We ran r2SCAN+D3(BJ) on InSiS₃ (C2/m) and found that its cell volume V is 435.6 Å³ and its number of formula units Z is 4.

We ran r2SCAN+rVV10 on B₅PAsSb₃ (R3m) and found that its volume of the conventional unit cell (hexagonal axes, 30 atoms) is 474.1 Å³ and its volume per atom is 15.80 Å³.

We ran HSE06 on LiCu₂SbS₄ (I4̄2m) and found that its conventional cell volume is 326.6 Å³, its number of atoms in the cell is 16 and its volume per atom is 20.41 Å³.

When HfNbSi2O7 (C2) is calculated with PBEsol, the volume of the conventional unit cell is 258.2 Å³, the number of formula units Z is 2 and the volume per atom is 11.74 Å³.

We ran r²SCAN on As₄GeS₈ (F4̄3m) and found that its unit cell volume is 1178 Å³ and its number of formula units Z is 4.

When the potassium sodium osmium oxide K₂NaOsO₆ (Fm3̄m) is calculated with r²SCAN, the volume of the conventional unit cell is 571.6 Å³, the number of atoms in the cell is 40 and the volume per atom is 14.29 Å³.

We ran r2SCAN+rVV10 on the zinc gallium tin antimonide ZnGaSnSb₃ (P222₁) and found that its unit cell volume (Z = 12) is 2172 Å³.

We ran r²SCAN on CaAg3Si (I4mm) and found that its unit cell volume is 205.2 Å³ and its number of formula units Z is 2.

We ran PBEsol on Ta₂OsIr₂NiZn₂ (C222) and found that its unit-cell volume (48 atoms) is 686.1 Å³.

We ran r²SCAN on Sr₂ZnTeO₆ (C2/m) and found that its cell volume is 251.4 Å³ and its number of formula units Z is 2.

When SrLaHfTaO₇ (Imma) is calculated with r²SCAN, the unit cell volume (44 atoms) is 615.1 Å³.

When TiS2 (I41/amd) is calculated with PBEsol, the unit cell volume (12 atoms) is 226.2 Å³.

When Pt₃Zn₃AlPb intermetallic (Amm2) is calculated with MACE-MPA-0 (machine-learned potential) (remark: doubtful: it relaxed to a cell whose proportions differ from the given one's by over 8%), the volume of the unit cell (16 atoms) is 266.1 Å³.

We ran PBE on antiperovskite Sr₃PbO and found that its unit cell volume is 140.4 Å³ and its number of formula units Z is 1.

When rock-salt MgO is calculated with PBEsol+U, the unit cell volume (8 atoms) is 74.86 Å³ and the volume per atom is 9.358 Å³.

We ran r²SCAN on VNi intermetallic (Cmmm) and found that its volume of the conventional unit cell is 93.86 Å³, its number of atoms in the cell is 8 and its volume per atom is 11.73 Å³.

When Cd₂AsH (P4/mmm) is calculated with PBEsol, the unit cell volume (Z = 1) is 71.33 Å³.

When YNi₃Zn₂ intermetallic (Cmmm) is calculated with r²SCAN, the unit cell volume (Z = 2) is 172.0 Å³.

We ran r²SCAN on Be₃AsN (Pm3̄m) and found that its unit-cell volume (Z = 1) is 46.90 Å³ and its volume per atom is 9.380 Å³.

When SiGe (I4̄m2) is calculated with PET-OMAD-S (machine-learned potential), the volume of the unit cell is 255.2 Å³ and the number of formula units Z is 6.

We ran r²SCAN on Li2CuVS4 (I-42m) and found that its volume of the unit cell is 308.5 Å³, its number of formula units Z is 2 and its volume per atom is 19.28 Å³.

When the gadolinium lutetium oxide GdLuO₃ (P3m1) is calculated with MACE-MPA-0 (machine-learned potential), the unit-cell volume (5 atoms) is 67.73 Å³ and the volume per atom is 13.55 Å³.

We ran PET-MAD-S 1.6 (machine-learned potential) on the hafnium antimonide Hf₃Sb (P6₃/mmc) and found that its volume of the unit cell (8 atoms) is 170.3 Å³.

We ran PBE on the hafnium tantalum iridium germanide HfTa₂IrGe (P4/nmm) and found that its unit cell volume is 178.4 Å³ and its number of atoms in the cell is 10.